Calculated properties

| compound | symmetry | system | method | undoped Seebeck coefficient at room temperature (scattering rate proportional to the DOS) [μV K⁻¹] |
|---|---|---|---|---|
| orthorhombic Na2HgSn | Cmcm | temperature: 300 | scattering in proportion to the density of states in r2SCAN with spin-orbit coupling | -25 |